Simulation summary

Q: What does r2SCAN give for monoclinic Ru2Al9 (space group P21/c, #14)?
A: The bare Drude plasma energy is 3.34 eV, the lowest principal unscreened plasma frequency is 2.62 eV, the lowest plasmon energy is 17.80 eV, the solar absorptance α_s (opaque) is 45 %, the luminous transmittance T_lum for a 10 nm thin film is 21 % and the energy width ΔE of the hyperbolic window is 0.00 eV.

Task: estimate the r2SCAN result for tetragonal LaHfNi2 (space group P4/mmm, #123).
Answer: bare Drude plasma energy 5.06 eV, lowest principal unscreened plasma frequency 3.99 eV, lowest plasmon energy 11.80 eV, localised surface plasmon Q factor (−ε_1/ε_2) for 633 nm light 0.03, solar absorptance α_s (opaque) 41 % and luminous transmittance T_lum for a 10 nm thin film 29 %

Task: estimate the r²SCAN+rVV10 result for monoclinic Ba5AcS6 (space group C2/m, #12).
Answer: bare Drude plasma energy 2.53 eV, lowest principal unscreened plasma frequency 2.44 eV, lowest plasmon energy 1.21 eV, extent of the optically clear region above the plasmon energy 2.12 eV, solar absorptance α_s (opaque) 75 % and luminous transmittance T_lum for a 10 nm thin film 97 %

Task: estimate the r2SCAN result for orthorhombic Mg3Pt2 (space group Immm, #71).
Answer: bare Drude plasma energy 6.17 eV, lowest principal unscreened plasma frequency 4.99 eV, localised surface plasmon Q factor (−ε_1/ε_2) for 633 nm light 0.16, solar absorptance α_s (opaque) 39 %, luminous transmittance T_lum for a 10 nm thin film 41 % and energy width ΔE of the hyperbolic window 0.00 eV

Q: What does r2SCAN give for tetragonal CaMg4Rh2 (space group P42/mnm, #136)?
A: The bare Drude plasma energy is 4.66 eV, the lowest principal unscreened plasma frequency is 4.53 eV, the lowest plasmon energy is 9.97 eV, the localised surface plasmon Q factor (−ε_1/ε_2) for 633 nm light is 0.60, the solar absorptance α_s (opaque) is 34 % and the luminous transmittance T_lum for a 10 nm thin film is 29 %.

Q: What does r2SCAN give for orthorhombic LaCu3Al2 (space group Cmmm, #65)?
A: The bare Drude plasma energy is 5.00 eV, the lowest principal unscreened plasma frequency is 4.63 eV, the lowest plasmon energy is 13.94 eV, the localised surface plasmon Q factor (−ε_1/ε_2) for 633 nm light is 0.13, the solar absorptance α_s (opaque) is 39 % and the luminous transmittance T_lum for a 10 nm thin film is 24 %.

Q: What does r2SCAN give for tetragonal Ba2AgSn7 (space group P-4m2, #115)?
A: The bare Drude plasma energy is 4.51 eV, the lowest principal unscreened plasma frequency is 1.08 eV, the lowest plasmon energy is 10.90 eV, the localised surface plasmon Q factor (−ε_1/ε_2) for 633 nm light is 0.20, the solar absorptance α_s (opaque) is 38 % and the luminous transmittance T_lum for a 10 nm thin film is 22 %.

Task: estimate the r2SCAN result for cubic YRh2Sn (space group Fm-3m, #225).
Answer: bare Drude plasma energy 4.34 eV, lowest plasmon energy 13.64 eV, solar absorptance α_s (opaque) 49 %, luminous transmittance T_lum for a 10 nm thin film 35 % and average interband ε₂ between 800 and 2500 nm 17

Task: estimate the r²SCAN+rVV10 result for Ag3Pd3Te8 (space group R-3m).
Answer: bare Drude plasma energy 3.07 eV, lowest plasmon energy 15.70 eV, localised surface plasmon Q factor (−ε_1/ε_2) for 633 nm light 0.21, solar absorptance α_s (opaque) 42 %, luminous transmittance T_lum for a 10 nm thin film 34 % and energy width ΔE of the hyperbolic window 0.00 eV

Q: What does r2SCAN give for Sr2Ag4Zn3Ga (space group P-4m2)?
A: The bare Drude plasma energy is 4.92 eV, the lowest principal unscreened plasma frequency is 3.97 eV, the lowest plasmon energy is 8.86 eV, the localised surface plasmon Q factor (−ε_1/ε_2) for 633 nm light is 1.6, the solar absorptance α_s (opaque) is 21 % and the luminous transmittance T_lum for a 10 nm thin film is 33 %.

Q: What does r2SCAN give for CuGaAl2 (space group P4/mmm)?
A: The bare Drude plasma energy is 10.03 eV, the lowest principal unscreened plasma frequency is 8.95 eV, the lowest plasmon energy is 15.36 eV, the localised surface plasmon Q factor (−ε_1/ε_2) for 633 nm light is 1.2, the solar absorptance α_s (opaque) is 15 % and the luminous transmittance T_lum for a 10 nm thin film is 9 %.

Q: What does r2SCAN give for tetragonal ZrNi5P (space group P4/mmm, #123)?
A: The bare Drude plasma energy is 2.61 eV, the lowest principal unscreened plasma frequency is 2.48 eV, the lowest plasmon energy is 16.95 eV, the solar absorptance α_s (opaque) is 42 %, the luminous transmittance T_lum for a 10 nm thin film is 15 % and the energy width ΔE of the hyperbolic window is 0.00 eV.